Computed values

Ca2CuO3(001) (space group Immm), O termination above Ca, from the bulk band edges; DFT-HSE06; E_vac − E_VBM 4.48 eV